Computed values

crystal  space group  functional  result
Zr4Ni3Ge  Pm  DFT (PBEsol)  volume of the conventional unit cell 135.0 Å³; number of atoms in the cell 8
Mg2PtPd  No. 123  DFT (r2SCAN)  volume of the conventional unit cell (Z = 1) 62.03 Å³; volume per atom 15.51 Å³
Pr2Au3Sb  No. 25  DFT (r2SCAN)  volume of the conventional unit cell 149.8 Å³; number of formula units Z 1; volume per atom 24.97 Å³
rutile-type cobalt fluoride  -  BLYP  volume of the conventional unit cell 74.16 Å³; number of formula units Z 2
Ce3Sn  Pm-3m  SevenNet-l3i5 (machine-learned potential)  volume of the conventional unit cell (Z = 1) 110.7 Å³
Sr3Au2  No. 148  DFT (r2SCAN)  volume of the conventional unit cell (hexagonal axes) 1497 Å³; number of atoms in the cell 45
Ta (tantalum metal)  No. 229  DFT (r2SCAN)  volume of the conventional unit cell (2 atoms) 36.20 Å³; volume per atom 18.10 Å³
YNbO4 (yttrium niobate)  No. 13  MACE-MPA-0+D3(BJ) (machine-learned potential)  volume of the conventional unit cell (12 atoms) 149.6 Å³; volume per atom 12.47 Å³